DFT results

Within r2SCAN, VMnLi$_2$Se$_4$ [P2/m] is found to have a unit cell volume (8 atoms) of 150.6 Å³ and a volume per atom of 18.83 Å³. Gd$_3$ONSe$_2$ [C2/m] was studied in r2SCAN, where its unit cell volume (Z = 4) equals 600.0 Å³. In$_4$Te$_2$SeS [P3m1] was studied in LDA, where its unit cell volume equals 242.9 Å³, its number of formula units Z equals 1 and its volume per atom equals 30.37 Å³. YLa$_3$Se$_4$ [Pm$\bar{3}$m] was studied in PET-OMAD-S (machine-learned potential), where its unit cell volume (8 atoms) equals 210.1 Å³. Fe2P-type Pd$_2$Ge was studied in revTPSS, where its unit cell volume (9 atoms) equals 131.6 Å³. Within r2SCAN, TiMgTeO$_6$ [P4$_2$nm] is found to have a unit cell volume (18 atoms) of 194.4 Å³. γ-TiCu [P4/nmm] was studied in PBE, where its unit cell volume equals 57.76 Å³ and its number of formula units Z equals 2. Within r2SCAN, Ir$_2$PdSi$_2$ [P$\bar{3}$m1] is found to have a unit cell volume (Z = 1) of 72.23 Å³.